Simulation summary

Q: What does r2SCAN give for BaPdGe (P2$_{1}$3, no. 198)?
A: The Bader volume averaged over Ba sites is 28.1 Å³, the Bader volume averaged over Pd sites is 26.0 Å³ and the Bader volume averaged over Ge sites is 24.7 Å³.

Task: estimate the r2SCAN+rVV10 result for Cs2TiI2Br4 (No. 139).
Answer: Bader volume averaged over Cs sites 37.5 Å³, Bader volume averaged over Ti sites 9.6 Å³, Bader volume averaged over I sites 46.0 Å³ and Bader volume averaged over Br sites 37.3 Å³

Task: estimate the r2SCAN result for Pd$_{8}$Pt$_{2}$Ga (C2/m, no. 12).
Answer: Bader volume averaged over Pd sites 14.8 Å³, Bader volume averaged over Pt sites 16.6 Å³ and Bader volume averaged over Ga sites 11.6 Å³

Q: What does r2SCAN+rVV10 give for CdZnSe$_{2}$ (P$\bar{4}$m2, no. 115)?
A: The Bader volume averaged over Cd sites is 21.6 Å³, the Bader volume averaged over Zn sites is 14.9 Å³ and the Bader volume averaged over Se sites is 32.3 Å³.

Q: What does r2SCAN give for Ag$_{4}$In$_{5}$ (C2/m, no. 12)?
A: The Bader volume averaged over Ag sites is 20.9 Å³ and the Bader volume averaged over In sites is 23.0 Å³.

Q: What does r2SCAN give for Ba$_{3}$ZrNb$_{4}$O$_{15}$ (P4bm, no. 100)?
A: The Bader volume averaged over Ba sites is 22.8 Å³, the Bader volume averaged over Zr sites is 9.9 Å³, the Bader volume averaged over Nb sites is 9.2 Å³ and the Bader volume averaged over O sites is 14.1 Å³.

Q: What does r2SCAN give for Zr$_{2}$FeRh (P4/mmm, no. 123)?
A: The Bader volume averaged over Zr sites is 14.1 Å³, the Bader volume averaged over Fe sites is 17.9 Å³ and the Bader volume averaged over Rh sites is 22.3 Å³.

Task: estimate the r2SCAN+U result for CaMg30NiO32 (P4/mmm).
Answer: Bader volume averaged over Ca sites 9.7 Å³, Bader volume averaged over Mg sites 4.5 Å³, Bader volume averaged over Ni sites 8.6 Å³ and Bader volume averaged over O sites 14.1 Å³

Q: What does r2SCAN+U give for KCo$_{3}$Fe(PO$_{4}$)$_{3}$ (Pnnm, no. 58)?
A: The Bader volume averaged over K sites is 19.9 Å³, the Bader volume averaged over Co sites is 10.0 Å³, the Bader volume averaged over Fe sites is 10.0 Å³, the Bader volume averaged over P sites is 2.8 Å³ and the Bader volume averaged over O sites is 14.6 Å³.

Q: What does r2SCAN+rVV10 give for NaTlGaBr$_{3}$ (P2$_{1}$/m, no. 11)?
A: The Bader volume averaged over Na sites is 9.5 Å³, the Bader volume averaged over Tl sites is 31.0 Å³, the Bader volume averaged over Ga sites is 19.3 Å³ and the Bader volume averaged over Br sites is 38.7 Å³.

Q: What does r2SCAN give for AgTeF$_{6}$ (P$\bar{3}$1c, no. 163)?
A: The Bader volume averaged over Ag sites is 19.0 Å³, the Bader volume averaged over Te sites is 11.0 Å³ and the Bader volume averaged over F sites is 16.7 Å³.

Task: estimate the r2SCAN result for Mg4IrGa (I4/mcm).
Answer: Bader volume averaged over Mg sites 9.0 Å³, Bader volume averaged over Ir sites 44.9 Å³ and Bader volume averaged over Ga sites 34.7 Å³